Computed values

InGa₄BAs₆ (Pm, No. 6) by PBEsol => optical reflectivity at a wavelength of 589 nm 41.51 %, RI at 589 nm 4.302, k (589 nm) 1.143, RI at 193 nm 1.118, k (193 nm) 2.600
lanthanum nickel copper silicide La₂Ni₄CuSi₃ (P4̄m2, No. 115) by r²SCAN => optical reflectivity at a wavelength of 589 nm 53.65 %, RI at 589 nm 2.540, k (589 nm) 3.064, RI at 193 nm 1.616, k (193 nm) 1.933
Ru-Cu-Al compound RuCuAl₃ (I4mm, No. 107) by r²SCAN => optical reflectivity at a wavelength of 589 nm 47.09 %, RI at 589 nm 3.116, k (589 nm) 2.572, k (193 nm) 2.564
TiNi6Al (Pmm2) by MGGAC => optical reflectivity at a wavelength of 589 nm 60.00 %, RI at 589 nm 3.410, k (589 nm) 3.827, RI at 193 nm 1.300, k (193 nm) 1.924